Simulation summary

According to r²SCAN, In3AuP2Te2 (P-4m2) has an elastic stiffness c44 of 29.06 GPa, a Poisson's ratio (Hill) of 0.330, a polycrystalline longitudinal elastic wave velocity vl of 3.791 km s⁻¹, a speed of sound (shear waves, polycrystal) of 1.909 km s⁻¹ and a Debye temperature derived from elastic moduli of 206.6 K. At the PET-OMat-S (machine-learned potential) level, Pd9Ni2Au (P4/mmm) shows an elastic stiffness c44 of 72.69 GPa, a Poisson's ratio (Hill) of 0.371, a polycrystalline longitudinal elastic wave velocity vl of 4.287 km s⁻¹, a speed of sound (shear waves, polycrystal) of 1.943 km s⁻¹ and a Debye temperature derived from elastic moduli of 265.3 K. At the MEAM (force field) level, Ni15CoFe4 (P4/mmm) shows an elastic stiffness c44 of 111.8 GPa, a Poisson's ratio (Hill) of 0.285, a polycrystalline longitudinal elastic wave velocity vl of 6.004 km s⁻¹, a speed of sound (shear waves, polycrystal) of 3.292 km s⁻¹ and a Debye temperature derived from elastic moduli of 488.7 K. At the MACE-MPA-0 (machine-learned potential) level, FePtPdTe6 (P312) shows an elastic stiffness c44 of 12.65 GPa, a Poisson's ratio (Hill) of 0.321, a polycrystalline longitudinal elastic wave velocity vl of 2.859 km s⁻¹, a speed of sound (shear waves, polycrystal) of 1.468 km s⁻¹ and a Debye temperature derived from elastic moduli of 166.0 K.